Simulation summary

Ba$_{2}$SbAs in Cm, #8 / r2SCAN+rVV10 / B/G 1.90 / longitudinal sound velocity 3.29 km/s / transverse sound velocity 1.83 km/s / average elastic wave velocity v$_{m}$ 2.04 km/s / θ$_{D}$ 183 K / minimum lattice contribution to the thermal conductivity 0.35 W/m-K
Sc$_{2}$ZrNi$_{4}$Ge$_{4}$ in Immm, #71 / r2SCAN (remark: metallic, and in good metals electrons carry most of the heat) / B/G 1.64 / longitudinal sound velocity 6.12 km/s / transverse sound velocity 3.55 km/s / average elastic wave velocity v$_{m}$ 3.94 km/s / θ$_{D}$ 477 K / minimum lattice contribution to the thermal conductivity 1.2 W/m-K